First-principles data

Bi3Li2S6Tl in C2/m, monoclinic
functional: DFT-r2SCAN
m*h,∥c: 0.27 m0
effective hole mass parallel to b: 0.27 m0
effective hole mass mh along the reciprocal axis a*: 3.3 m0

chalcopyrite CdGeP2 in I-42d, tetragonal
functional: TASK
calculated energy gap: 1.84 eV
lab value: band gap 1.8 eV

AsCuO4 in I41md, tetragonal
functional: DFT-r2SCAN
separation of the two highest valence bands in the VBM spin channel: 0.01 eV

BiCa2MnO6 in Cmc21, orthorhombic, at 600 K
functional: r2SCAN+U
lattice thermal conductivity along the a axis within a single 100 nm grain: 1.0 W/(m K)
lattice thermal conductivity along the b axis within a single 100 nm grain: 0.69 W/(m K)
κL along c in a single 100 nm grain: 1.6 W/(m K)